Within r2SCAN+U, triclinic SnFe8Cs8Si15O48 (space group P1) is found to have a unit cell volume of 1343 Å³ and a number of formula units Z of 1.
orthorhombic Fe2Ag2Si2O7 (space group Ama2) was studied in PBE+U, where its unit cell volume (52 atoms) equals 711.9 Å³.
hexagonal Sn3Pd2Y3 (space group P-62m) was studied in r2SCAN, where its unit cell volume (8 atoms) equals 188.1 Å³ and its volume per atom equals 23.51 Å³.
tetragonal strontium diazenide (space group I4/mmm) was studied in r2SCAN, where its unit cell volume (6 atoms) equals 92.52 Å³.